DFT results

| Compound | Symmetry | Method | Remark | Result |
|---|---|---|---|---|
| GaIn2BN4 | Cm | PET-OMAD-S (machine-learned potential) | - | cell volume V 191.0 Å³; number of atoms in the cell 16 |
| As<sub>2</sub>BaMgSr | Cmc2<sub>1</sub> | PBEsol | - | cell volume V (20 atoms) 592.0 Å³ |
| NbV<sub>2</sub> | P6<sub>3</sub>/mmc | PET-OMAD-S (machine-learned potential) | - | cell volume V (Z = 4) 175.7 Å³; volume per atom 14.64 Å³ |
| BaO<sub>6</sub>SrTi<sub>2</sub> | Imm2 | PBE | - | cell volume V (20 atoms) 258.6 Å³ |
| CdPbSTe | P3m1 | r2SCAN | - | cell volume V 137.1 Å³; number of atoms in the cell 4 |
| Ni<sub>5</sub>V | P4/mmm | TM | - | cell volume V (6 atoms) 64.96 Å³ |
| Ir<sub>2</sub>Te<sub>2</sub>Y<sub>7</sub> | Imm2 | r2SCAN | - | cell volume V 594.7 Å³; number of formula units Z 2 |
| CdO<sub>3</sub>Sn | Pnma | MACE-MPA-0 (machine-learned potential) | - | cell volume V 251.0 Å³; number of atoms in the cell 20 |
| GdLiN<sub>4</sub>Si<sub>2</sub> | I-4 | r2SCAN | - | cell volume V 178.6 Å³; number of formula units Z 2; volume per atom 11.16 Å³ |
| TaNbCSn | P-3m1 | PET-MAD-S 1.6 (machine-learned potential) | - | cell volume V 126.8 Å³; number of formula units Z 2 |
| AlTb<sub>3</sub> | R-3m | r2SCAN | - | cell volume V (hexagonal axes, Z = 9) 968.4 Å³ |
| ZrSe2 | R-3m | BEEF-vdW | - | cell volume V (hexagonal axes) 256.5 Å³; number of formula units Z 3 |
| Co7Ga | Fm-3m | r2SCAN | - | cell volume V 357.8 Å³; number of atoms in the cell 32 |
| B<sub>2</sub>NRh<sub>2</sub>Sr | I4/mmm | optB88-vdW | - | cell volume V (12 atoms) 154.1 Å³ |
| Al<sub>6</sub>As<sub>2</sub>P<sub>3</sub>Sb | Pmm2 | PBEsol | - | cell volume V 270.4 Å³; number of formula units Z 1 |
| Ca<sub>4</sub>F<sub>4</sub>SeTe | Cmmm | HSE06 | - | cell volume V (Z = 2) 374.4 Å³ |
| In<sub>3</sub>Ni<sub>2</sub> | P-3m1 | PBEsol | - | cell volume V (5 atoms) 86.67 Å³ |
| BiLaO<sub>6</sub>Sc<sub>2</sub> | R32 | RPBE | - | cell volume V (hexagonal axes, 30 atoms) 416.0 Å³ |
| Hf2TiN3 | C2/m | PBEsol | - | cell volume V (12 atoms) 129.3 Å³ |
| CdI<sub>8</sub>Na<sub>6</sub> | Fm-3m | r²SCAN+D3(BJ) | - | cell volume V (60 atoms) 2048 Å³ |
| Cs<sub>6</sub>HfS<sub>4</sub> | P6<sub>3</sub>mc | r²SCAN+rVV10 | - | cell volume V 882.2 Å³; number of atoms in the cell 22 |
| Cu<sub>3</sub>Sb | I4/mmm | MS-PBEl | - | cell volume V 114.2 Å³; number of atoms in the cell 8 |
| CuFeSe<sub>2</sub> | P-42m | optB88-vdW | - | cell volume V (8 atoms) 167.2 Å³; volume per atom 20.90 Å³ |
| CoFe<sub>14</sub>N<sub>4</sub>Ni | I4/mmm | PET-OMat-S (machine-learned potential) | - | cell volume V 434.2 Å³; number of formula units Z 2 |
| NbSTe | P-6m2 | r²SCAN+D3(BJ) | - | cell volume V 136.4 Å³; number of formula units Z 2; volume per atom 22.74 Å³ |
| LiMg<sub>3</sub>O<sub>5</sub>V | Cm | r²SCAN+U+rVV10 | - | cell volume V 181.2 Å³; number of atoms in the cell 20 |
| FeIKO<sub>6</sub> | P312 | r2SCAN | - | cell volume V (9 atoms) 132.7 Å³ |
| CaMoO<sub>4</sub> | C2/m | HSE06 | - | cell volume V 809.8 Å³; number of formula units Z 8; volume per atom 16.87 Å³ |
| Cr6SiAs | Pm-3 | PBE | doubtful | cell volume V (Z = 1) 93.91 Å³ |
| SeZn | - | PBE | - | cell volume V (Z = 4) 189.0 Å³ |
| ordered Zr<sub>0.25</sub>Ti<sub>0.75</sub>N | I4/mmm | PBEsol | - | cell volume V 160.1 Å³; number of atoms in the cell 16 |
| Ge<sub>3</sub>Mo<sub>5</sub> | I4/mcm | PET-OMat-S (machine-learned potential) | - | cell volume V 488.4 Å³; number of formula units Z 4 |